First-principles data

MgZn4O5 (I-4m2) by SevenNet-0 (machine-learned potential) => volume of the conventional unit cell 247.9 Å³, number of atoms in the cell 20
Hf7Fe6Ge6H8 (I4/mmm) by r2SCAN => volume of the conventional unit cell (Z = 2) 646.4 Å³
FrBr2 (I4/mmm) by r2SCAN+rVV10 => volume of the conventional unit cell 532.7 Å³, number of formula units Z 4
PrB6 (Pm-3m) by rVV10 => volume of the conventional unit cell (Z = 1) 71.54 Å³
LaNb3O6 (P6322) by r2SCAN => volume of the conventional unit cell (20 atoms) 272.8 Å³
WSb2O6 (Aea2) by r2SCAN => volume of the conventional unit cell 513.0 Å³, number of atoms in the cell 36
SnMoF6 (P-1) by r2SCAN+U => volume of the conventional unit cell (8 atoms) 131.3 Å³
Ta3Nb2CrC6 (P3m1) by PBEsol => volume of the conventional unit cell 127.0 Å³, number of formula units Z 1